Simulation summary

* monoclinic Ba₃Ga₂Se₆ (space group No. 15): r2SCAN+rVV10 with independent particles and HSE06's gap absorption coefficient at 589 nm 0.00 per μm